{"compound": "GeB2F8", "space_group": "C2, no. 5", "method": "r2SCAN and r2SCAN+rVV10", "remark": "signs depend on the cell's orientation", "electronic contribution to the Pockels coefficient r61 [pm/V]": -0.10, "electronic contribution to the Pockels coefficient r41 [pm/V]": -0.44, "electronic contribution to the Pockels coefficient r43 [pm/V]": 0.24, "electronic contribution to the Pockels coefficient r63 [pm/V]": -0.43, "electronic contribution to the Pockels coefficient r32 [pm/V]": 0.22, "electronic contribution to the Pockels coefficient r22 [pm/V]": -0.32}
{"compound": "In5Pd2Sc4", "space_group": "P2/m, no. 10", "method": "DFT-r2SCAN", "G-modulus [GPa]": 38.4, "elastic modulus (E) [GPa]": 99.2, "Poisson's ratio": 0.29, "volumetric mass density [g cm⁻³]": 6.84, "B [GPa]": 78.0, "universal elastic anisotropy (AU)": 0.48}
{"compound": "Cu11O12", "space_group": "P-1, no. 2", "method": "r2SCAN+U+rVV10", "maximum local magnetic moment [μB]": 0.63, "magnetization [T]": 0.00, "abs(P(EF)) [%]": 0.00, "ferromagnetic stabilization energy relative to the lowest competing magnetic order [meV per magnetic atom]": -31}
{"compound": "YbCmO4", "space_group": "R-3m", "method": "DFT-r2SCAN", "interband contribution to ε2 at 3 eV": 2.2, "interband contribution to ε2 at 5 eV": 2.1}
{"compound": "W2Mo2CH2", "space_group": "Pbam, no. 55", "system": "(111) face", "method": "DFT-r2SCAN", "surface energy σ [J/m^2]": 2.5}
{"compound": "YNaK2I6", "space_group": "R3, no. 146", "method": "r2SCAN+rVV10", "average partial charge on potassium by Bader partitioning [e]": 0.85, "average partial charge on sodium by Bader partitioning [e]": 0.87, "average partial charge on yttrium by Bader partitioning [e]": 1.99, "average partial charge on iodine by Bader partitioning [e]": -0.76}
{"compound": "ZnAg2O2", "space_group": "C2/c, no. 15", "method": "AMSET without the carriers' screening of phonons (r2SCAN's bands fitted to HSE06's, with spin-orbit coupling)", "polar optical phonon (POP) fraction of intrinsic electron scattering at 900 K [%]": 92, "AMSET n-type PF_best/PF_worst at 900 K and the optimal doping for the best axis": 1.4, "AMSET power factor at 900 K and optimal electron doping along the most favourable axis [μW/(cm K²)]": 7.8, "σ (AMSET, ne = 10¹⁹ cm⁻³, T = 900 K) [S/cm]": 27, "AMSET-calculated mobility at 900 K for an electron concentration of 10¹⁹ cm⁻³ [cm² V⁻¹ s⁻¹]": 17}
{"compound": "Al3IrRh2", "space_group": "P4/mmm, no. 123", "method": "DFT-r2SCAN", "compression modulus [GPa]": 227}